First-principles data

Sc2Pd3Ga2 (space group C2/m)
functional: r²SCAN
EFG V_zz (Sc): 2.05 ×10²¹ V/m²
Sc quadrupolar asymmetry parameter η_Q: 0.95
abs(C_Q) for Sc: 10.9 MHz
frequency of the uppermost Sc NQR line: 2.11 MHz
EFG V_zz (Ga): -5.03 ×10²¹ V/m²
Ga quadrupolar asymmetry parameter η_Q: 0.53

K7O2I2Cl (space group I4/mmm)
functional: r2SCAN+rVV10
EFG V_zz (O): 0.135 ×10²¹ V/m²
O quadrupolar asymmetry parameter η_Q: 0.00
abs(C_Q) for O: 0.083 MHz
frequency of the uppermost O NQR line: 0.025 MHz
EFG V_zz (I): -0.53 ×10²¹ V/m²
I quadrupolar asymmetry parameter η_Q: 0.00

BiCLa₂Y (space group #123)
functional: r2SCAN+rVV10
EFG V_zz (La): -36.9 ×10²¹ V/m²
La quadrupolar asymmetry parameter η_Q: 0.01
abs(C_Q) for La: 184 MHz
frequency of the uppermost La NQR line: 39.4 MHz
EFG V_zz (Y): -27.9 ×10²¹ V/m²
Y quadrupolar asymmetry parameter η_Q: 0.00

AsFr₂LiS₄ (space group #36)
functional: r2SCAN+rVV10
EFG V_zz (Li): -0.029 ×10²¹ V/m²
Li quadrupolar asymmetry parameter η_Q: 0.21
abs(C_Q) for Li: 0.028 MHz
frequency of the uppermost Li NQR line: 0.014 MHz
EFG V_zz (As): 0.69 ×10²¹ V/m²
As quadrupolar asymmetry parameter η_Q: 0.31

CaN₆ (space group #70)
functional: r²SCAN
EFG V_zz (Ca): -1.51 ×10²¹ V/m²
Ca quadrupolar asymmetry parameter η_Q: 0.43
abs(C_Q) for Ca: 1.49 MHz
frequency of the uppermost Ca NQR line: 0.313 MHz

K2PbMgCl6 (space group P21/c)
functional: r2SCAN+rVV10
EFG V_zz (K): -0.91 ×10²¹ V/m²
K quadrupolar asymmetry parameter η_Q: 0.38
abs(C_Q) for K: 1.33 MHz
frequency of the uppermost K NQR line: 0.681 MHz
EFG V_zz (Pb): -2.31 ×10²¹ V/m²
Pb quadrupolar asymmetry parameter η_Q: 0.61

Ca₂Pd₃Si₄Zn (space group #115)
functional: r²SCAN
EFG V_zz (Ca): 1.29 ×10²¹ V/m²
Ca quadrupolar asymmetry parameter η_Q: 0.34
abs(C_Q) for Ca: 1.27 MHz
frequency of the uppermost Ca NQR line: 0.268 MHz
EFG V_zz (Zn): -1.19 ×10²¹ V/m²
Zn quadrupolar asymmetry parameter η_Q: 0.00

CRu₃Sc (space group #221)
functional: r²SCAN
EFG V_zz (Sc): 0.00 ×10²¹ V/m²
EFG V_zz (Ru): -7.55 ×10²¹ V/m²
Ru quadrupolar asymmetry parameter η_Q: 0.00
abs(C_Q) for Ru: 84.0 MHz
frequency of the uppermost Ru NQR line: 25.2 MHz
EFG V_zz (C): 0.00 ×10²¹ V/m²

SnVTe4 (space group C2/m)
functional: r2SCAN+rVV10
EFG V_zz (Sn): -0.87 ×10²¹ V/m²
Sn quadrupolar asymmetry parameter η_Q: 0.86
EFG V_zz (V): 6.04 ×10²¹ V/m²
V quadrupolar asymmetry parameter η_Q: 0.77
abs(C_Q) for V: 7.59 MHz
frequency of the uppermost V NQR line: 1.52 MHz

BaI₈PbSr₂ (space group #10)
functional: r2SCAN+rVV10
EFG V_zz (Ba): 2.45 ×10²¹ V/m²
Ba quadrupolar asymmetry parameter η_Q: 0.89
abs(C_Q) for Ba: 14.0 MHz
frequency of the uppermost Ba NQR line: 7.86 MHz
EFG V_zz (Sr): -1.05 ×10²¹ V/m²
Sr quadrupolar asymmetry parameter η_Q: 0.83

YPd7Ga2 (space group I4/mmm)
functional: r²SCAN
EFG V_zz (Y): -1.21 ×10²¹ V/m²
Y quadrupolar asymmetry parameter η_Q: 0.00
EFG V_zz (Ga): -0.70 ×10²¹ V/m²
Ga quadrupolar asymmetry parameter η_Q: 0.00
abs(C_Q) for Ga: 2.91 MHz
frequency of the uppermost Ga NQR line: 1.45 MHz

IrMg₂P₂Ru (space group #72)
functional: r²SCAN
EFG V_zz (Mg): -1.95 ×10²¹ V/m²
Mg quadrupolar asymmetry parameter η_Q: 0.01
abs(C_Q) for Mg: 9.37 MHz
frequency of the uppermost Mg NQR line: 2.81 MHz
Ru quadrupolar asymmetry parameter η_Q: 0.87

Li2CaNbF8 (space group I-4)
functional: r²SCAN
EFG V_zz (Ca): -1.58 ×10²¹ V/m²
Ca quadrupolar asymmetry parameter η_Q: 0.00
abs(C_Q) for Ca: 1.56 MHz
frequency of the uppermost Ca NQR line: 0.335 MHz
EFG V_zz (Nb): 13.6 ×10²¹ V/m²
Nb quadrupolar asymmetry parameter η_Q: 0.00

NiOs₃Sc₂ (space group #166)
functional: r²SCAN
EFG V_zz (Sc): -1.09 ×10²¹ V/m²
Sc quadrupolar asymmetry parameter η_Q: 0.00
abs(C_Q) for Sc: 5.78 MHz
frequency of the uppermost Sc NQR line: 1.24 MHz
EFG V_zz (Ni): -2.47 ×10²¹ V/m²
Ni quadrupolar asymmetry parameter η_Q: 0.00

Ca₆F₃N₂O (space group #12)
functional: r²SCAN
EFG V_zz (O): -1.09 ×10²¹ V/m²
O quadrupolar asymmetry parameter η_Q: 0.77
abs(C_Q) for O: 0.673 MHz
frequency of the uppermost O NQR line: 0.185 MHz
EFG V_zz (N): 0.73 ×10²¹ V/m²
N quadrupolar asymmetry parameter η_Q: 0.84

AgCd₂Cl₆K (space group #15)
functional: r2SCAN+rVV10
EFG V_zz (Cd): 3.82 ×10²¹ V/m²
Cd quadrupolar asymmetry parameter η_Q: 0.97

CTa₃Zn₃ (space group #227)
functional: r²SCAN
EFG V_zz (Ta): -36.9 ×10²¹ V/m²
Ta quadrupolar asymmetry parameter η_Q: 0.07
abs(C_Q) for Ta: 2831 MHz
frequency of the uppermost Ta NQR line: 606 MHz
EFG V_zz (C): -0.23 ×10²¹ V/m²
C quadrupolar asymmetry parameter η_Q: 0.00

PdHBr4 (space group C2/c)
functional: r2SCAN+rVV10
EFG V_zz (H): 0.49 ×10²¹ V/m²
H quadrupolar asymmetry parameter η_Q: 0.08
abs(C_Q) for H: 0.034 MHz
frequency of the uppermost H NQR line: 0.026 MHz

Ag₈In₃Sr (space group #160)
functional: r²SCAN
EFG V_zz (Sr): -1.43 ×10²¹ V/m²
Sr quadrupolar asymmetry parameter η_Q: 0.00
abs(C_Q) for Sr: 10.6 MHz
frequency of the uppermost Sr NQR line: 1.76 MHz

AtCsO₈S₂ (space group #12)
functional: r²SCAN
EFG V_zz (Cs): -2.13 ×10²¹ V/m²
Cs quadrupolar asymmetry parameter η_Q: 0.17
abs(C_Q) for Cs: 0.176 MHz
frequency of the uppermost Cs NQR line: 0.038 MHz
EFG V_zz (S): -5.29 ×10²¹ V/m²
S quadrupolar asymmetry parameter η_Q: 0.43

As₂LaRhRu (space group #119)
functional: r²SCAN
EFG V_zz (La): -3.29 ×10²¹ V/m²
La quadrupolar asymmetry parameter η_Q: 0.00
abs(C_Q) for La: 16.4 MHz
frequency of the uppermost La NQR line: 3.51 MHz
EFG V_zz (Ru): -0.23 ×10²¹ V/m²
Ru quadrupolar asymmetry parameter η_Q: 0.00

BaH₈Na₂Pt (space group #164)
functional: r²SCAN
EFG V_zz (Na): -0.67 ×10²¹ V/m²
Na quadrupolar asymmetry parameter η_Q: 0.00
abs(C_Q) for Na: 1.67 MHz
frequency of the uppermost Na NQR line: 0.837 MHz
EFG V_zz (Ba): 7.84 ×10²¹ V/m²
Ba quadrupolar asymmetry parameter η_Q: 0.00

In3AlN4 (space group Cm)
functional: r²SCAN
EFG V_zz (Al): -1.00 ×10²¹ V/m²
Al quadrupolar asymmetry parameter η_Q: 0.56
abs(C_Q) for Al: 3.55 MHz
frequency of the uppermost Al NQR line: 1.01 MHz

BrCuS (space group #164)
functional: r2SCAN+rVV10
EFG V_zz (Cu): -0.41 ×10²¹ V/m²
Cu quadrupolar asymmetry parameter η_Q: 0.02
abs(C_Q) for Cu: 2.20 MHz
frequency of the uppermost Cu NQR line: 1.10 MHz
EFG V_zz (S): 15.1 ×10²¹ V/m²
S quadrupolar asymmetry parameter η_Q: 0.00